First-principles data

crystal  symmetry  method  result
GeCl3F3Si  C2/m  r2SCAN+D3(BJ)  unit cell volume 738.4 Å³; number of atoms in the cell 32
strontium metaplumbate  I4/mcm, no. 140  r2SCAN  unit cell volume 295.4 Å³; number of formula units Z 4
Ag$_2$FeV$_3$O$_{10}$  Pm, no. 6  PBE+U  unit cell volume (16 atoms) 224.2 Å³
L12 CuPt$_3$  -  LDA  unit cell volume (4 atoms) 55.37 Å³
Fe2Co3Ga  P-3m1  r2SCAN  unit cell volume 68.58 Å³; number of atoms in the cell 6; volume per atom 11.43 Å³
Li4Ni9Si3  R32  r2SCAN  unit cell volume (hexagonal axes, Z = 3) 512.6 Å³; volume per atom 10.68 Å³
bixbyite-type dithallium trioxide  -  PBE0  unit cell volume 1170 Å³; number of atoms in the cell 80
LiMgAgHg  F$\bar{4}$3m, no. 216  r2SCAN  unit cell volume 286.9 Å³; number of formula units Z 4
barium manganese tetrafluoride  Cmc2$_1$, no. 36  SCAN  unit cell volume (24 atoms) 375.8 Å³; volume per atom 15.66 Å³
HgTe  P63/mmc  PBEsol  unit cell volume 110.3 Å³; number of formula units Z 2
SrSnBr$_2$I$_2$  R3m, no. 160  LDA  unit cell volume (hexagonal axes, Z = 3) 645.0 Å³
TlCdF3  I4/mcm  PBE  unit cell volume (20 atoms) 356.8 Å³; volume per atom 17.84 Å³